First-principles data

Crystal	Space group	System	Method	Remark	Result
ZnPdF6	R-3	(01-15) surface	r²SCAN	-	surface energy 0.61 J/m²
La2NHTe	I-4m2	-	r²SCAN	-	H 1s orbital occupancy per atom 1.1; mean energy of the filled hydrogen 1s states measured from the valence band edge -3.19 eV; Te 5s orbital occupancy per atom 1.7; mean energy of the filled tellurium 5s states measured from the valence band edge -10.00 eV; Te 5p orbital occupancy per atom 4.6; mean energy of the filled tellurium 5p states measured from the valence band edge -1.58 eV
K6HgSe4	P63mc	-	r²SCAN+rVV10 and r²SCAN	-	max. longitudinal piezo coefficient e 0.44 C/m2; maximum longitudinal piezoelectric strain constant 37.4 pC/N; maximum shear piezoelectric charge constant 39.6 pC/N; hydrostatic piezoelectric strain coefficient (magnitude) 11.8 pC/N; max. longitudinal piezo voltage constant g 413 mV m/N; largest electromechanical coupling k_t² 10.9 %
Sc2FeRu2Rh3B2	Pbam	-	r²SCAN	-	Sc 3d orbital occupancy per atom 1.8; mean energy of the filled scandium 3d states measured from the Fermi level -2.55 eV; Fe 3d orbital occupancy per atom 6.4; mean energy of the filled iron 3d states measured from the Fermi level -3.60 eV; Ru 4d orbital occupancy per atom 7.4; mean energy of the filled ruthenium 4d states measured from the Fermi level -2.45 eV
P63/mmc Ti2GaC(0001) on P-4m2 AlGaAs2(112) [zincblende (110)]	-	-	r²SCAN+rVV10 with HSE06 band edges	this method failed a lab check: a barrier's change between two metals on one substrate	Φ_Bn 0.71 eV; Φ_Bp 1.04 eV
MgPd5Si2	Immm	-	r²SCAN	-	density of electronic states at ε_F 0.31 per eV per atom
La6ZnIn	I4/mmm	-	r²SCAN	-	V_zz(Zn) -2.51 ×10²¹ V/m²; η of the EFG at Zn 0.00; magnitude of e²qQ/h at the Zn site 7.42 MHz; maximum zinc nuclear quadrupole resonance (NQR) frequency 2.23 MHz; V_zz(In) -3.04 ×10²¹ V/m²; η of the EFG at In 0.00
trigonal HfS2(0001) grown on tetragonal Cu2HgSiTe4(001)	-	-	r²SCAN+rVV10	-	interfacial work of separation 0.342 J/m²; shortest interatomic distance across the interface 2.30 Å; interfacial dipole 0.631 eV
Mg2Rh6N	Fm-3m	-	r²SCAN	-	ε″ (interband, 0.5 eV) 112; ε″ (interband, 0.75 eV) 71; ε″ (interband, 1 eV) 46; ε″ (interband, 1.25 eV) 29; ε″ (interband, 1.5 eV) 34; ε″ (interband, 2 eV) 12
BaAg2Al	P63/mmc	-	r²SCAN	-	spectral reflectance R(λ) at 450 nm 50 %; spectral reflectance R(λ) at 550 nm 67 %; spectral reflectance R(λ) at 633 nm 70 %; spectral reflectance R(λ) at 650 nm 68 %
V7Mo	I4/mmm	-	PBEsol	-	lowest zone-centre optic mode frequency (negative when imaginary) 148.4 1/cm
SrMn(PO4)2	C2/m	-	r²SCAN+U	-	net spin moment 0.00 μB/atom
Y4Zr3O12	P-1	nitrogen on the oxygen site, site 2i at 0.17 0.43 0.57	HSE06	-	(3+/2+) triple donor level above the valence band 1.57 eV; (3+/2+) triple donor level below the conduction band 4.26 eV
Nb4N5	I4/m	at 300 K	r²SCAN	metallic, and in good metals electrons carry most of the heat; the lattice part leaves out scattering by electrons, so may be too high	electronic thermal conductivity from the Wiedemann–Franz law at 300 K 6.7 W m⁻¹ K⁻¹; κ_ph 15 W m⁻¹ K⁻¹; isotopically pure lattice thermal conductivity 15 W m⁻¹ K⁻¹; κ_L at 100 nm grain size 8.4 W m⁻¹ K⁻¹; lattice thermal diffusivity (D_lat) 5.4 mm²/s; ρc_v 2.76 MJ/(m³ K); heat-capacity-weighted anharmonic linewidth-to-frequency ratio in percent 0.92
wurtzite GaP	-	phosphorus antisite on the gallium site	r²SCAN with HSE06 band edges	-	zero-phonon energy for electron capture at a centre of charge +1 1.19 eV; reorganisation energy λ for electron capture by a centre of charge +1 0.45 eV; average phonon energy for electron capture in charge state +1 24 meV; lower limit on the Huang–Rhys factor for electron capture by a center of charge +1 18.7; classical barrier for nonradiative electron capture in the +1 charge state 0.31 eV; PL peak position for radiative electron capture by the +1 charge state 0.74 eV
ordered Mg0.5Zn0.5Se	Pna21	(110) surface	r²SCAN+rVV10	-	surface ionisation energy 6.45 eV
U(C2O4)2·2H2O	C2/c	-	r²SCAN+rVV10	-	incompressibility 39 GPa
Li4CdN2	R-3m	-	PBEsol	-	hole conductivity effective mass (directional harmonic mean) 1.163 m_e; shear modulus (VRH average) 43.96 GPa; Young's modulus (Voigt–Reuss–Hill average) 108.3 GPa; elastic tensor component C11 122.9 GPa; elastic tensor component C12 24.48 GPa
TiCu6Be6	Immm	-	r²SCAN	-	Ti 3d PDOS at E_F (states/eV/Ti atom) 2.15; Cu 3d PDOS at E_F (states/eV/Cu atom) 0.19
Ti4Mn2C	Fd-3m	-	r²SCAN	-	modulus of rigidity 67 GPa; modulus of elasticity in tension 171 GPa
C13H17NO4	P-1	-	r²SCAN+rVV10	-	N 2p orbital occupancy per atom 3.8; mean energy of the filled nitrogen 2p states measured from the valence band edge -4.92 eV
CuTiGe	Pnma	-	SCAN	-	electronic density of states near the Fermi level (within about 0.4 eV) 0.577 states/eV per atom
NaMgBeF5	C2/c	-	r²SCAN	-	F 2p orbital occupancy per atom 5.7; mean energy of the filled fluorine 2p states measured from the valence band edge -1.53 eV
LiAl(PO4)(OH)	P-1	-	r²SCAN	-	√⟨u²⟩ per Cartesian component for Li at 0 K 0.086 Å; √⟨u²⟩ per Cartesian component for Al at 0 K 0.043 Å; √⟨u²⟩ per Cartesian component for H at 0 K 0.125 Å; √⟨u²⟩ per Cartesian component for P at 0 K 0.037 Å; √⟨u²⟩ per Cartesian component for O at 0 K 0.053 Å
tetragonal Ru2Sn3	-	neutral ruthenium vacancy, site 2a at 0 0 0.25, Ru-rich	r²SCAN	-	formation enthalpy 1.47 eV
VMnFeGa	F-43m	-	PBEsol	-	a-axis length 5.686 Å; mass density 8.363 g/cc; average nearest-neighbour interatomic distance 2.462 Å; min. Mn–1NN distance 2.462 Å; longest Mn bond length in the first coordination shell 2.462 Å
BaMgCr2O8	P-3m1	-	r²SCAN	-	formation energy relative to the convex hull 5 meV/atom; cohesive energy 5.21 eV/atom; mass density 3.52 g/cc
BaAu2Sn	R-3m	-	r²SCAN	-	reflectance trough wavelength 470 nm; reflectivity at the dip 36 %
Hf2FePtBi2	I-42d	-	r²SCAN	-	energy spacing of the two uppermost valence bands 0.00 eV
FeVF5	P42/mnm	-	r²SCAN+U	-	average volume per atom 12.8 Å³/atom
NaFePO4	Pnma	-	HSE06	-	theoretical direct band gap 4.22 eV
α-ThSi2-type LaSi2	I41/amd	(112) surface, top layer Si, then La	r²SCAN	-	surface relaxation Δz of the outer Si atoms (relative to the slab center, outward positive) -0.02 Å